When Sr2CuAg (space group R3m) is calculated with r2SCAN+rVV10, the E_f is -0.1 eV atom⁻¹.
When the (101) Ba1 Ca1 O7 V2 surface (space group Pnma) (terminated by 2 O, with Ca beneath, from the bulk band edges) is calculated with HSE06 hybrid DFT, the surface electron affinity (EA) is 3.2 eV.
We ran r2SCAN+rVV10 on C₁₂H₈Cl₆O₂ (space group P1̄) and found that its mean atoms-in-molecules (AIM) charge on C is 0.25 e, its mean atoms-in-molecules (AIM) charge on H is 0.07 e, its mean atoms-in-molecules (AIM) charge on O is -1.18 e and its mean atoms-in-molecules (AIM) charge on Cl is -0.19 e.
When Fe1 Rh5 Zn2 (space group I4/mmm) is calculated with r2SCAN meta-GGA, the incompressibility is 216 GPa.
When Ni5O4(AsO4)2 (space group C2) is calculated with r2SCAN+U, the energy above the convex hull is 96 meV/atom and the density is 5.22 g/cm^3.
We ran r2SCAN meta-GGA on Ir4 Mg3 Ti1 (space group P4/mmm) and found that its V/N is 15 Å^3/atom.
We ran r2SCAN+rVV10 on Fr2 H2 Se1 (space group C2/c) and found that its effective mass of holes at an angle of 3° to [101̄] is 2.0 m_0, its b-axis hole mass mh,b is 2.4 m_0 and its effective mass of holes at an angle of 3° to [101] is 2.5 m_0.
When In4AlBP2Bi4 (space group C222) (2 + 2 superlattice) is calculated with r2SCAN meta-GGA, the V/N is 30 Å^3/atom.